Computed values

## Ge3O4 (#55)
HSE06 results
unit cell volume: 182.6 Å³
number of formula units Z: 2

## ScGa3HO5 (#12)
HSE06 results
unit cell volume (Z = 4): 548.0 Å³

## LaBi2O4Cl (#123)
r2SCAN results
unit cell volume: 143.0 Å³
number of formula units Z: 1

## Cu3S2 (#155)
HSE06 results
unit cell volume (hexagonal axes): 234.7 Å³
number of formula units Z: 3

## CrMn2Pd (Fm-3m)
PBEsol results
remark: doubtful
unit cell volume (Z = 4): 210.0 Å³

## RhPt (Pm-3m)
PBEsol results
unit cell volume (Z = 1): 29.11 Å³
volume per atom: 14.56 Å³

## Ti2Ni7 (C2/m)
SevenNet-l3i5 (machine-learned potential) results
unit cell volume (Z = 2): 211.5 Å³

## Ta4CoSi (I422)
SG4 results
unit cell volume (Z = 2): 186.2 Å³

## FeCuP (#129)
r2SCAN results
unit cell volume (Z = 2): 72.18 Å³
volume per atom: 12.03 Å³

## Mn4CBr4 (#82)
r2SCAN+rVV10 results
unit cell volume: 431.3 Å³
number of formula units Z: 2

## ThSiTe (#129)
r2SCAN+rVV10 results
unit cell volume (6 atoms): 160.6 Å³

## ordered Hf0.5Ti0.5O2 (#113)
SevenNet-l3i5 (machine-learned potential) results
unit cell volume (12 atoms): 140.3 Å³
volume per atom: 11.69 Å³

## RbKCa2F6 (#225)
vdW-DF2 results
unit cell volume: 738.1 Å³
number of formula units Z: 4

## L12 TaIr3
PBE results
unit cell volume (Z = 1): 60.39 Å³

## BaBi2O6 (#162)
r2SCAN results
unit cell volume (Z = 1): 157.3 Å³

## FeAg7 (#139)
PBEsol results
unit cell volume (16 atoms): 258.8 Å³
volume per atom: 16.17 Å³